DFT results

G0W0 from r2SCAN (with r2SCAN's spin-orbit coupling added) run on Li3As (P6_3/mmc) finished: calculated least direct gap by G0W0 with spin-orbit coupling = 2.96 eV, calculated excess of the least direct gap over the band gap by G0W0 with spin-orbit coupling = 1.29 eV
G0W0 from r2SCAN (with r2SCAN's spin-orbit coupling added) run on GaSb3S6 (P2_1/m) finished: calculated least direct gap by G0W0 with spin-orbit coupling = 1.91 eV, calculated excess of the least direct gap over the band gap by G0W0 with spin-orbit coupling = 0.03 eV
G0W0 from r2SCAN run on Si4BC4P (R3m) finished: calculated least direct gap by G0W0 with spin-orbit coupling = 3.50 eV, calculated excess of the least direct gap over the band gap by G0W0 with spin-orbit coupling = 1.60 eV